Calculated properties

When SrO<sub>2</sub> in Cmcm (-2% uniaxial deformation along [100]) is calculated with GAM, the lowest optical phonon frequency at Γ (imaginary shown as negative) is 73.93 cm-1, the orientationally averaged electronic relative permittivity ε<sub>r</sub>,∞ is 2.783 and the directionally averaged long-wavelength refractive index is 1.668.

We ran r2SCAN on CsCl-type CoSi in Pm-3m (+1% uniaxial deformation along [001]) and found that its lowest optical phonon frequency at Γ (imaginary shown as negative) is 287.8 cm-1.

When SiCl<sub>3</sub> in R-3 (at 2 GPa) is calculated with rVV10, the lowest optical phonon frequency at Γ (imaginary shown as negative) is 48.88 cm-1.

We ran rVV10 on In<sub>2</sub>Ga<sub>2</sub>Se<sub>3</sub>Te in R3m and found that its lowest optical phonon frequency at Γ (imaginary shown as negative) is 19.09 cm-1.

When Cs<sub>2</sub>NaGaBr<sub>6</sub> in Fm-3m (keeping the Cs<sub>2</sub>NaInBr<sub>6</sub> lattice) is calculated with r2SCAN, the lowest optical phonon frequency at Γ (imaginary shown as negative) is 21.89 cm-1, the orientationally averaged electronic relative permittivity ε<sub>r</sub>,∞ is 3.115, the directionally averaged long-wavelength refractive index is 1.765 and the birefringence (n<sub>e</sub> − n<sub>o</sub>) is 0.000.

When K<sub>2</sub>CdCl<sub>4</sub> in C2/m is calculated with MACE-MPA-0 (machine-learned potential), the lowest optical phonon frequency at Γ (imaginary shown as negative) is 45.56 cm-1.

When Sn<sub>2</sub>TiS<sub>3</sub>Se<sub>3</sub> in P3m1 (at 0.5 GPa) is calculated with r2SCAN+rVV10, the lowest optical phonon frequency at Γ (imaginary shown as negative) is 22.58 cm-1.

We ran HSE06 on AuTi<sub>2</sub>As<sub>3</sub> in P-4m2 and found that its lowest optical phonon frequency at Γ (imaginary shown as negative) is 62.67 cm-1.

When Cu<sub>2</sub>In<sub>4</sub>SbPTe<sub>4</sub> in C222 is calculated with r2SCAN, the lowest optical phonon frequency at Γ (imaginary shown as negative) is 43.53 cm-1.

When Co2Sn3Pb in Fmm2 (at 2 GPa) is calculated with PET-OMat-S (machine-learned potential), the lowest optical phonon frequency at Γ (imaginary shown as negative) is 91.15 cm-1.

We ran SevenNet-0 (machine-learned potential) on Ti<sub>5</sub>GeSi<sub>2</sub> in I4/mcm and found that its lowest optical phonon frequency at Γ (imaginary shown as negative) is 118.3 cm-1.

When LiAuGe2 in P-6m2 is calculated with SOGGA, the lowest optical phonon frequency at Γ (imaginary shown as negative) is -60.29 cm-1.

When CrSbF6 in R-3 (+4.5% shear strain between [1-100] and [0001]) is calculated with HSE06, the lowest optical phonon frequency at Γ (imaginary shown as negative) is 40.91 cm-1.

We ran r2SCAN on AgInTe<sub>2</sub>O<sub>8</sub> in C2/m (biaxially strained by +1.5% in the (001) plane) and found that its lowest optical phonon frequency at Γ (imaginary shown as negative) is 52.04 cm-1.

We ran r2SCAN on ZnSnSe in P3m1 (keeping the HgSnSe lattice) and found that its lowest optical phonon frequency at Γ (imaginary shown as negative) is 25.40 cm-1.

When PCl<sub>2</sub>Br in P1 is calculated with r2SCAN+D3(BJ), the lowest optical phonon frequency at Γ (imaginary shown as negative) is 50.58 cm-1.

We ran PET-OMat-S (machine-learned potential) on RuSbAs in Pmn2<sub>1</sub> (keeping the NiSbAs lattice) and found that its lowest optical phonon frequency at Γ (imaginary shown as negative) is 73.49 cm-1.

When La<sub>3</sub>Y<sub>3</sub>Zn<sub>3</sub>AlTl<sub>2</sub> in Imm2 is calculated with PBEsol, the lowest optical phonon frequency at Γ (imaginary shown as negative) is 32.05 cm-1.

When Pb<sub>2</sub>Cd<sub>2</sub>S<sub>3</sub>Te in Pm ([010] axis strained by +4.5%, remaining dimensions unchanged) is calculated with r2SCAN, the lowest optical phonon frequency at Γ (imaginary shown as negative) is 25.51 cm-1, the orientationally averaged electronic relative permittivity ε<sub>r</sub>,∞ is 7.537 and the directionally averaged long-wavelength refractive index is 2.745.

We ran PET-OMat-S (machine-learned potential) on Ta4NiIr7 in C2/m (-1% biaxial strain in the (001) plane) and found that its lowest optical phonon frequency at Γ (imaginary shown as negative) is 58.31 cm-1.

We ran r2SCAN on CsRbAgSb in Ama2 (-1.5% biaxial strain in the (001) plane) and found that its lowest optical phonon frequency at Γ (imaginary shown as negative) is 34.88 cm-1, its orientationally averaged electronic relative permittivity ε<sub>r</sub>,∞ is 6.147 and its directionally averaged long-wavelength refractive index is 2.479.

We ran r2SCAN on BaAu in P6<sub>3</sub>/mmc and found that its lowest optical phonon frequency at Γ (imaginary shown as negative) is 48.40 cm-1.

We ran LDA on ordered Sc<sub>0.25</sub>In<sub>0.75</sub>N in P-43m and found that its lowest optical phonon frequency at Γ (imaginary shown as negative) is 114.7 cm-1.

We ran PET-OMat-S (machine-learned potential) on Li<sub>3</sub>UO<sub>4</sub> in I4/mmm and found that its lowest optical phonon frequency at Γ (imaginary shown as negative) is 111.0 cm-1.

We ran HSE06 on NbPt2 in Immm (+0.8% biaxial strain in the (001) plane) and found that its lowest optical phonon frequency at Γ (imaginary shown as negative) is 104.1 cm-1.

When InZr<sub>3</sub> in I4/mmm is calculated with r2SCAN, the lowest optical phonon frequency at Γ (imaginary shown as negative) is 123.8 cm-1, the phonon-limited basal-plane resistivity at room temperature is 33.12 μΩ cm, the ρ<sub>c</sub> (phonon-limited, 300 K) is 105.3 μΩ cm, the electron-phonon coupling strength λ is 0.497 and the electron mean free path λ (300 K) is 3.659 nm.

We ran vdW-DF3-opt1 on MoN in P6<sub>3</sub>/mmc (+1% uniaxial deformation along [0001]) and found that its lowest optical phonon frequency at Γ (imaginary shown as negative) is 111.4 cm-1.

When In<sub>3</sub>P<sub>2</sub>As in Pmn2<sub>1</sub> is calculated with PBEsol, the lowest optical phonon frequency at Γ (imaginary shown as negative) is 43.08 cm-1, the average κ<sub>L</sub> at room temperature is 26.24 W/(m K) and the κ<sub>l</sub>,avg (300 K, no isotope scattering) is 26.31 W/(m K).

We ran EAM (force field) on TaW<sub>3</sub>Mo<sub>4</sub> in Pmmm (biaxially strained by +0.75% in the (100) plane) and found that its lowest optical phonon frequency at Γ (imaginary shown as negative) is 92.92 cm-1.

When AgCuCdSiSe<sub>4</sub> in I-4 is calculated with PET-OMat-S (machine-learned potential), the lowest optical phonon frequency at Γ (imaginary shown as negative) is 35.59 cm-1.

We ran r2SCAN+D3(BJ) on WMoS4 in P-6m2 (-3% uniaxial strain along [11-20], other dimensions held) and found that its lowest optical phonon frequency at Γ (imaginary shown as negative) is 30.64 cm-1.

We ran MACE-MPA-0 (machine-learned potential) on CaSrSc<sub>4</sub>O<sub>8</sub> in P-31m and found that its lowest optical phonon frequency at Γ (imaginary shown as negative) is -149.3 cm-1.